GGA-PBE run on tetragonal Sr2HfZrO6 (space group P4/mmm, #123) finished: volume of the conventional unit cell = 143.6 Å³, number of formula units Z = 1
HSE06+D3 run on tetragonal ZrOS (space group P4/nmm, #129) finished: unit cell volume = 78.90 Å³, number of atoms in the cell = 6
GGA-PBE run on AgInOS (space group P3m1) finished: volume of the conventional unit cell (Z = 1) = 80.73 Å³
r2SCAN+rVV10 run on tetragonal KTiAs (space group P4/nmm, #129) finished: volume of the unit cell (6 atoms) = 149.7 Å³, volume per atom = 24.95 Å³
GGA-PBEsol run on rhombohedral SrLi4P2 (space group R-3m, #166) finished: unit-cell volume (hexagonal axes) = 363.7 Å³, number of atoms in the cell = 21
LDA run on trigonal Te finished: cell volume = 93.03 Å³, number of atoms in the cell = 3
r2SCAN+rVV10 run on orthorhombic Cs2LiNbTe4 (space group Fddd, #70) finished: unit-cell volume = 2602 Å³, number of atoms in the cell = 64
r2SCAN+rVV10 run on tetragonal GaAlSb2 (space group P-4m2, #115) finished: volume of the conventional unit cell = 115.3 Å³, number of formula units Z = 1
GGA-PBE run on orthorhombic ordered PbS0.25Se0.25Te0.5 (space group Fmmm, #69) finished: volume of the conventional unit cell (64 atoms) = 2045 Å³
PBEsol+D3 run on trigonal InAl2Sb3 (space group P3m1, #156) finished: cell volume = 185.1 Å³, number of formula units Z = 1
r²SCAN run on tetragonal SrMnCoP2 (space group P4/nmm, #129) finished: unit cell volume = 180.2 Å³, number of formula units Z = 2
r²SCAN run on tetragonal Fe6RhAl (space group P4/mmm, #123) finished: unit cell volume = 99.36 Å³, number of atoms in the cell = 8
r2SCAN+D4 run on LuO(OH) (space group Pnma) finished: unit cell volume = 164.0 Å³, number of formula units Z = 4
r²SCAN run on rhombohedral Zn7S4Se3 (space group R3m, #160) finished: volume of the conventional unit cell (hexagonal axes, 42 atoms) = 876.6 Å³
r²SCAN run on monoclinic VCuSi2 (space group P21/m, #11) finished: unit cell volume = 111.5 Å³, number of formula units Z = 2, volume per atom = 13.94 Å³
r2SCAN+U+rVV10 run on Cu3FeGa2Rh2O9 (space group P-6m2) finished: unit cell volume = 190.6 Å³, number of atoms in the cell = 17, volume per atom = 11.21 Å³
LDA run on K3TlBr4 (space group Pm-3m) finished: cell volume V = 260.1 Å³, number of formula units Z = 1
LDA run on tetragonal Zr2C (space group P42/mnm, #136) finished: unit cell volume = 97.55 Å³, number of atoms in the cell = 6
r2SCAN+rVV10 run on Hg3Se2S (space group Cc) finished: unit-cell volume = 667.4 Å³, number of atoms in the cell = 24
r²SCAN run on rhombohedral Li3MnH6 (space group R-3, #148) finished: unit-cell volume (hexagonal axes) = 493.2 Å³, number of atoms in the cell = 60
r2SCAN+U run on orthorhombic LiMgCrO4 (space group Cmcm, #63) finished: volume of the conventional unit cell (Z = 4) = 295.1 Å³
LDA run on monoclinic GaGe3C3N (space group Pm, #6) finished: cell volume V = 92.20 Å³, number of atoms in the cell = 8
r²SCAN run on tetragonal V3Mn4Fe (space group P4/mmm, #123) finished: unit-cell volume = 104.6 Å³, number of atoms in the cell = 8
r2SCAN+SOC run on hexagonal ordered Zr0.5Ti0.5Pd3 (space group P63/mmc, #194) finished: conventional cell volume = 246.1 Å³, number of atoms in the cell = 16
Hartree-Fock run on tetragonal SrNbNO2 (space group P4mm, #99) (remark: doubtful: it relaxed to a cell whose proportions differ from the given one's by over 8%) finished: conventional cell volume = 74.85 Å³, number of formula units Z = 1, volume per atom = 14.97 Å³
GGA-PBEsol run on In5As4Sb (space group I-4m2) finished: unit cell volume (20 atoms) = 588.4 Å³
SevenNet-0+D3(BJ) (machine-learned potential) run on triclinic C5H4N2O3S2 (space group P-1, #2) finished: cell volume V = 348.3 Å³, number of atoms in the cell = 32
r2SCAN+rVV10 run on BiRhRuO6 (space group Pc) finished: cell volume V (72 atoms) = 828.0 Å³
LDA+U run on tetragonal ordered Zr2Ni2Al0.5Ga0.5Sb (space group I-4, #82) finished: unit cell volume = 406.4 Å³, number of atoms in the cell = 24, volume per atom = 16.93 Å³
GGA-PBE run on InGaTe3 (space group P63/mmc) finished: conventional cell volume = 332.3 Å³, number of formula units Z = 2
r2SCAN+rVV10 run on rhombohedral CsSnF3 (space group R3c, #161) finished: cell volume V (hexagonal axes) = 661.8 Å³, number of formula units Z = 6, volume per atom = 22.06 Å³
r²SCAN run on TlSe-type TlInS2 (space group I4/mcm, #140) finished: conventional cell volume = 418.0 Å³, number of formula units Z = 4